hexagonal Zr3RuIr2Ga3 [P-62m], Mössbauer hyperfine parameters of 99Ru by r2SCAN → Ru isomer shift relative to Ru metal -0.39 mm/s, ruthenium nuclear quadrupole coupling e²Qq 1.24 mm/s, principal EFG component Vzz at the Ru site 16.0 ×10²¹ V/m², asymmetry parameter of the electric field gradient at Ru 0.00
EuRuRhGe2 [I-4m2], 99Ru Mössbauer spectrum by r2SCAN → Ru isomer shift relative to Ru metal -0.48 mm/s, ruthenium nuclear quadrupole coupling e²Qq 0.09 mm/s, principal EFG component Vzz at the Ru site 1.18 ×10²¹ V/m², asymmetry parameter of the electric field gradient at Ru 0.00
hexagonal Cs2RuO3 [P-62c], Mössbauer hyperfine parameters of 99Ru by r2SCAN+rVV10 → Ru isomer shift relative to Ru metal 0.54 mm/s, ruthenium nuclear quadrupole coupling e²Qq -0.68 mm/s, principal EFG component Vzz at the Ru site -8.72 ×10²¹ V/m², asymmetry parameter of the electric field gradient at Ru 0.00
Ru2Rh4Pd [R-3m], 99Ru Mössbauer spectrum by r2SCAN → Ru isomer shift relative to Ru metal 0.00 mm/s, ruthenium nuclear quadrupole coupling e²Qq 0.12 mm/s, principal EFG component Vzz at the Ru site 1.55 ×10²¹ V/m², asymmetry parameter of the electric field gradient at Ru 0.00
tetragonal CsRu2As2 [I4/mmm], Mössbauer hyperfine parameters of 99Ru by r2SCAN → Ru isomer shift relative to Ru metal -0.46 mm/s, ruthenium nuclear quadrupole coupling e²Qq 0.28 mm/s, principal EFG component Vzz at the Ru site 3.57 ×10²¹ V/m², asymmetry parameter of the electric field gradient at Ru 0.00